Simulation summary

1. orthorhombic YPd2Cu2Ag intermetallic in Imm2, #44: DFT (r2SCAN) reflectance (λ = 450 nm) 59 %, reflectance (λ = 550 nm) 59 %, reflectance (λ = 633 nm) 60 %, reflectance (λ = 650 nm) 60 %
2. orthorhombic TiFeNiPt intermetallic in Pmmm, #47: DFT (r2SCAN) reflectance (λ = 450 nm) 61 %, reflectance (λ = 550 nm) 67 %, reflectance (λ = 633 nm) 66 %, reflectance (λ = 650 nm) 66 %
3. MgNbRhZn in F-43m: DFT (r2SCAN) reflectance (λ = 450 nm) 60 %, reflectance (λ = 550 nm) 65 %, reflectance (λ = 633 nm) 66 %, reflectance (λ = 650 nm) 66 %
4. hexagonal Pd3Au2In3 intermetallic in P63/mcm, #193: DFT (r2SCAN) reflectance (λ = 450 nm) 51 %, reflectance (λ = 550 nm) 58 %, reflectance (λ = 633 nm) 67 %, reflectance (λ = 650 nm) 69 %
5. monoclinic strontium palladium phosphide Sr2PdP2 in C2/m, #12: DFT (r2SCAN) reflectance (λ = 450 nm) 30 %, reflectance (λ = 550 nm) 32 %, reflectance (λ = 633 nm) 33 %, reflectance (λ = 650 nm) 33 %
6. orthorhombic Mg3Ir2In intermetallic in Cmmm, #65: DFT (r2SCAN) reflectance (λ = 450 nm) 49 %, reflectance (λ = 550 nm) 56 %, reflectance (λ = 633 nm) 63 %, reflectance (λ = 650 nm) 64 %
7. Ba2PdSn in R3m: r2SCAN+rVV10 reflectance (λ = 450 nm) 31 %, reflectance (λ = 550 nm) 46 %, reflectance (λ = 633 nm) 49 %, reflectance (λ = 650 nm) 50 %
8. Ba3Pd2Sb4 in C2/m: r2SCAN+rVV10 reflectance (λ = 450 nm) 40 %, reflectance (λ = 550 nm) 41 %, reflectance (λ = 633 nm) 42 %, reflectance (λ = 650 nm) 42 %
9. Y2Au3Zn4Al in P-4m2: DFT (r2SCAN) reflectance (λ = 450 nm) 44 %, reflectance (λ = 550 nm) 57 %, reflectance (λ = 633 nm) 68 %, reflectance (λ = 650 nm) 71 %
10. orthorhombic Sr2Pt5Zn5 intermetallic in Pmmm, #47: DFT (r2SCAN) reflectance (λ = 450 nm) 50 %, reflectance (λ = 550 nm) 59 %, reflectance (λ = 633 nm) 62 %, reflectance (λ = 650 nm) 62 %
11. LaMg3Ni in P21/m: DFT (r2SCAN) reflectance (λ = 450 nm) 62 %, reflectance (λ = 550 nm) 63 %, reflectance (λ = 633 nm) 65 %, reflectance (λ = 650 nm) 65 %
12. orthorhombic ScNiCu intermetallic in Cmcm, #63: DFT (r2SCAN) reflectance (λ = 450 nm) 56 %, reflectance (λ = 550 nm) 55 %, reflectance (λ = 633 nm) 58 %, reflectance (λ = 650 nm) 58 %
13. cubic CoIn4 intermetallic in Im-3m, #229: DFT (r2SCAN) reflectance (λ = 450 nm) 68 %, reflectance (λ = 550 nm) 59 %, reflectance (λ = 633 nm) 52 %, reflectance (λ = 650 nm) 53 %
14. rhombohedral Sr4Ag2Ga intermetallic in R-3m, #166: DFT (r2SCAN) reflectance (λ = 450 nm) 46 %, reflectance (λ = 550 nm) 58 %, reflectance (λ = 633 nm) 68 %, reflectance (λ = 650 nm) 70 %
15. dhcp cobalt: DFT (r2SCAN) reflectance (λ = 450 nm) 68 %, reflectance (λ = 550 nm) 67 %, reflectance (λ = 633 nm) 67 %, reflectance (λ = 650 nm) 66 %
16. tetragonal BaIrPdGa2 intermetallic in P4/nmm, #129: DFT (r2SCAN) reflectance (λ = 450 nm) 53 %, reflectance (λ = 550 nm) 56 %, reflectance (λ = 633 nm) 55 %, reflectance (λ = 650 nm) 56 %